Calculations on RbNaUCl6 in P-31c with r2SCAN+U yield an E above hull of 0.0 meV per atom and a ρ of 2.99 g/cm³.
Calculations on orthorhombic Mn2SnSe4 in Cmmm, orthorhombic (constrained to the Mn2SnS4 lattice) with PBEsol (remark: without LO-TO splitting) yield a top zone-centre optical mode of 238 cm⁻¹.